With DFT-r2SCAN, we obtain for ZrPdAgIn (F-43m) a cell volume (Z = 4) of 295.5 Å³. With DFT-HSE06, we obtain for orthorhombic ordered Cs1.5Rb0.5TlCl5 (Pmm2) a unit-cell volume (16 atoms) of 606.7 Å³ and a volume per atom of 37.92 Å³. With r2SCAN+D4, we obtain for cubic Ge3Sb4 (P-43m) a volume of the unit cell of 204.0 Å³ and a number of formula units Z of 1. Calculations on orthorhombic molybdenum indium boride (MoIn2B2) (Imm2) with PET-MAD-S 1.6 (machine-learned potential) yield a unit-cell volume of 155.7 Å³ and a number of formula units Z of 2. Calculations on hexagonal intermetallic NaBaBi (P-62m) with DFT-r2SCAN yield a unit cell volume of 334.3 Å³ and a number of formula units Z of 3. Calculations on Cs2SeS2 (Cmc21) with MACE-MPA-0 (machine-learned potential) yield a unit cell volume of 747.4 Å³ and a number of formula units Z of 4. With r2SCAN+D3(BJ), we obtain for trigonal ordered In0.5Ga0.5Se (P3m1) a volume of the conventional unit cell of 323.2 Å³, a number of atoms in the cell of 12 and a volume per atom of 26.94 Å³. Calculations on tetragonal strontium ruthenium iron oxide (Sr3RuFe2O9) (P4/mmm) with DFT-r2SCAN yield a unit cell volume of 175.9 Å³, a number of formula units Z of 1 and a volume per atom of 11.73 Å³. Calculations on monoclinic intermetallic LiRh4In5 (C2/m) with r2SCAN+rVV10 yield a conventional cell volume (20 atoms) of 327.8 Å³. Calculations on Cs2SeN2 (R-3m) with DFT-HSE06 yield a cell volume (hexagonal axes) of 484.6 Å³ and a number of formula units Z of 3. With r2SCAN+rVV10, we obtain for SeO2 (P42/mbc) a unit-cell volume (Z = 8) of 347.5 Å³. Calculations on triclinic thallium silver copper fluoride (Tl2AgCuF8) (P-1) with DFT-r2SCAN yield a unit cell volume (Z = 1) of 171.7 Å³. Calculations on trigonal HfV3Si2C6 (P3m1) with SOGGA11 yield a unit-cell volume (12 atoms) of 142.8 Å³ and a volume per atom of 11.90 Å³. Calculations on Zn4SSeTe2 (P3m1) with DFT-r2SCAN yield a conventional cell volume of 396.4 Å³ and a number of formula units Z of 2. Calculations on rhombohedral Cd5S4Se (R3m) with Stillinger-Weber (force field) yield a unit cell volume (hexagonal axes) of 761.6 Å³ and a number of formula units Z of 3. Calculations on tetragonal intermetallic Cr3MnSn2 (P4mm) with DFT-r2SCAN yield a cell volume V of 84.04 Å³, a number of atoms in the cell of 6 and a volume per atom of 14.01 Å³. Calculations on rhombohedral titanium vanadium carbide (Ti2VC2) (R-3m) with DFT-r2SCAN yield a volume of the conventional unit cell (hexagonal axes, Z = 3) of 170.7 Å³ and a volume per atom of 11.38 Å³. Calculations on rhombohedral TiSi3C4 (R3m) with DFT-PBEsol yield a unit cell volume (hexagonal axes) of 262.7 Å³ and a number of formula units Z of 3. With DFT-r2SCAN, we obtain for monoclinic hafnium telluride (Hf2Te) (C2/m) a unit cell volume of 577.2 Å³ and a number of atoms in the cell of 24. Calculations on Ga5N2PAs2 (R3m) with PET-OMAD-S (machine-learned potential) yield a unit cell volume (hexagonal axes, 30 atoms) of 519.5 Å³. With DFT-PBEsol, we obtain for orthorhombic indium gallium phosphide (InGa2P3) (C222) a cell volume V of 522.4 Å³ and a number of formula units Z of 4. With DFT-r2SCAN, we obtain for HfMn2 (P63/mmc) a unit-cell volume (24 atoms) of 379.2 Å³. With MACE-MPA-0 (machine-learned potential), we obtain for monoclinic In2Si2O7 (indium disilicate) (P21/c) a unit cell volume (22 atoms) of 271.3 Å³. Calculations on tetragonal Sn2SbTe2 (I4/mmm) with DFT-r2SCAN yield a unit cell volume (20 atoms) of 632.0 Å³. Calculations on V3WO8 (P1) with DFT-PBE yield a unit cell volume (Z = 1) of 118.2 Å³. With DFT-HSE06, we obtain for tetragonal intermetallic Ag5Al2 (I4/mmm) a unit cell volume of 235.1 Å³ and a number of atoms in the cell of 14. Calculations on tetragonal intermetallic Mg2ZnIn (P4/mmm) with DFT-r2SCAN yield a volume of the unit cell (Z = 1) of 80.48 Å³. Calculations on monoclinic NbSi3C3Sn (Pm) with PET-OMAD-S (machine-learned potential) yield a cell volume V (Z = 1) of 111.1 Å³. Calculations on hexagonal intermetallic TiCu (P-6m2) with DFT-PBE yield a volume of the unit cell of 28.90 Å³ and a number of atoms in the cell of 2. Calculations on monoclinic intermetallic FeCo3Ni2 (C2/m) with DFT-PBEsol yield a cell volume V of 126.4 Å³, a number of atoms in the cell of 12 and a volume per atom of 10.54 Å³. Calculations on rhombohedral Sb8Se9 (R-3m) with rev-vdW-DF2 yield a unit cell volume (hexagonal axes, Z = 3) of 1405 Å³ and a volume per atom of 27.55 Å³. With DFT-PBEsol, we obtain for rhombohedral zirconium zinc nitride (Zr2ZnN) (R-3m) a cell volume (hexagonal axes) of 188.5 Å³ and a number of atoms in the cell of 12.